AMSET without the carriers' screening of phonons (r2SCAN's bands fitted to HSE06's, with spin-orbit coupling) gives Al₂BeN₄Si (I-42m, tetragonal) an AMSET-calculated hole mobility μh at 900 K of 3 cm2/V·s, a p-type PF_max (AMSET, 900 K) of 18.7 μW/(cm K²), an AMSET-predicted Seebeck coefficient α at nh = 10¹⁹ cm⁻³ and T = 900 K of 620 μV K⁻¹, a peak p-type ZT at 900 K with an assumed lattice thermal conductivity of 1.19, a hole drift mobility along the second-best axis at T = 900 K from AMSET of 3 cm2/V·s and a Fröhlich scattering rate for holes in the pristine material at 900 K of 294.2 per ps.